Simulation summary

Ce2ICl5 (Pm) | HSE06 hybrid DFT | largest absolute integrated magnetization in any Ce atomic sphere: 0.99 Bohr magnetons
tetragonal F7Fr3W (P4/mbm) | r2SCAN+U | average QTAIM atomic volume of Fr: 39.7 Å^3 | average QTAIM atomic volume of W: 11.3 Å^3 | average QTAIM atomic volume of F: 16.5 Å^3
cubic Ba4O19Sb6 (I23) | r2SCAN meta-GGA | average Ba vibrational frequency ωav: 106 cm⁻¹ | average Sb vibrational frequency ωav: 241 cm⁻¹ | average O vibrational frequency ωav: 448 cm⁻¹
Ru2AlB2 (I4/mmm) | r2SCAN meta-GGA | Re(ε) at 633 nm: 13 | imaginary part of the dielectric constant at a wavelength of 633 nm: 6.2
amorphous Hf52Si32Sr16 oxide | r2SCAN+rVV10 (remark: a learned potential made the glass) | mean Z*_Hf: 4.61 e | mean Z*_O: -2.10 e | mean Z*_Si: 3.36 e | mean Z*_Sr: 2.60 e
zinc-blende AsGa (F-43m), O_As–Si_As | HSE06 hybrid DFT | net magnetic moment of the defect with charge 0: 0 Bohr magnetons
CdThMo3O12 (P63/m) | r2SCAN meta-GGA | shear modulus: 29 GPa | Young's modulus: 69 GPa
orthorhombic Ge2N2O (Cmc2_1), N_Ge center | r2SCAN with HSE06 band edges | zero-phonon transition energy for hole capture by the q = 0 defect: 2.32 eV | lattice relaxation energy for hole capture by the 0 charge state: 0.81 eV | average phonon energy for hole capture in charge state 0: 84 meV | classical energy barrier for hole capture by multiphonon emission at charge 0: 0.69 eV | peak emission energy Eem for hole capture at charge 0 (if radiative): 1.50 eV | 300 K emission peak width (FWHM) for capture of a VBM hole by the 0 charge state: 0.64 eV
trigonal AlO4Sb (P3_121) | SevenNet-0 (machine-learned potential) | atomic volume: 16.2 A^3/atom
scheelite O4SrW, n-type conduction | HSE06 + spin-orbit coupling | maximum S²σ/τ at room temperature: 9.5 ×10¹⁰ W/(m K² s) | maximum S²σ/τ at 600 K: 19 ×10¹⁰ W/(m K² s) | maximum S²σ/τ at 900 K: 21 ×10¹⁰ W/(m K² s)
Hf2O (P-3m1) | DFT (PBEsol) | electronic density of states near the Fermi level (within about 0.4 eV): 0.276 states/eV per atom
Ba3Lu on amorphous Al2O3 | r2SCAN meta-GGA (remark: a learned potential made the glass; this method failed a lab check: effective work function on HfO₂) | effective metal work function: 3.271 eV